Q: What does r2SCAN+D4 give for RuIn₃ (P4₂/mnm)?
A: The energy of formation is -0.24 eV per atom.

Q: What does LDA give for zinc substituting for aluminum (ZnAl) (next to 12 Al) in AgCu₂Al₄ (R3̄m) (1 in 16) (remark: doubtful: it includes the strain energy of another functional's geometry)?
A: The substitution energy is 0.08 eV.

Task: estimate the r²SCAN result for La3PtCu (P-1).
Answer: energy of formation -0.54 eV per atom

Task: estimate the r²SCAN result for YSi2 (P6/mmm) (+1.6% uniaxial strain along [0001]).
Answer: lowest optical phonon at the zone centre (negative if imaginary) 115.7 cm⁻¹